Calculated properties

[DFT (r2SCAN)] LaNi₂ (#12): plasma frequency = 2.73 eV, rms Fermi velocity = 2.55 ×10⁵ m/s, resistivity times mean free path = 18.7 ×10⁻¹⁶ Ω m², lowest plasma frequency = 2.20 eV, highest plasma frequency = 3.29 eV, resistivity times mean free path along best axis = 13.1 ×10⁻¹⁶ Ω m²
[r²SCAN+rVV10] Cu(001) on ZrO2(−111) (baddeleyite structure) (remark: this method failed a lab check: a work of adhesion's change between two substrates): work of separation = 1.06 J/m², work of adhesion (at most twice the metal's surface energy) = 1.06 J/m², contact angle = 118 degrees [observed: Cu on ZrO2: work of adhesion = 0.65 J/m² (liquid metal)]
[DFT (r2SCAN)] ZrNi₂Cd₃ (#191): density = 8.541 g/cm³, mean distance to the nearest neighbour = 2.716 Å, lattice constant a = 5.344 Å, lattice constant c = 4.290 Å, mean distance from the Cd site to its 8 nearest neighbours = 2.657 Å
[r²SCAN+rVV10] ReH₇C₂O₅ (#2): electrons per atom (filled shells, O 2p) = 4.7, band centre from the valence band top (filled shells, O 2p) = -2.63 eV
[DFT (r2SCAN)] Pt₂ZnGa (#123): plasma frequency = 7.57 eV, rms Fermi velocity = 12.5 ×10⁵ m/s, resistivity times mean free path = 11.2 ×10⁻¹⁶ Ω m², lowest plasma frequency = 6.25 eV, highest plasma frequency = 9.68 eV, resistivity times mean free path along best axis = 6.85 ×10⁻¹⁶ Ω m²
[DFT (r2SCAN)] Mg₂AgZn₆ (#12): shear modulus = 27.3 GPa, Young's modulus = 73.0 GPa, Poisson ratio = 0.34, density = 6.24 g/cm³, hydrostatic bulk modulus = 71.9 GPa, universal anisotropy index = 3.0
[DFT (r2SCAN)] Hf₂Pd₃Zn (#164): formation energy = -0.67 eV per atom
[DFT (r2SCAN)] MnAu6Al2 (C2/m): density = 14.4 g/cm³
[r²SCAN+rVV10] CuInSiTe4 (I-4): bulk modulus = 34 GPa
[r²SCAN+rVV10 shifted to the HSE06 gap] Li2CeNdSe4 (P2/m) (remark: 4f levels left out): calculated onset above band gap = 0.36 eV, onset of direct absorption at 10 per μm = 4.34 eV, direct absorption at 589 nm = 0.00 per μm, efficiency of an ideal solar cell 0.5 μm thick by direct absorption = 9.6 %
[r²SCAN+rVV10] C₂H₅LiS (#14): mean Bader basin volume (Li) = 3.5 Å³, mean Bader basin volume (C) = 13.3 Å³, mean Bader basin volume (H) = 7.6 Å³, mean Bader basin volume (S) = 25.6 Å³
[DFT (r2SCAN)] Rb₂AsHCl₆ (#8): r2SCAN gap without the coupling = 3.49 eV